r2SCAN meta-GGA gives MgZn2BeO4 (I-42m) a conventional cell volume (Z = 2) of 165.8 Å³.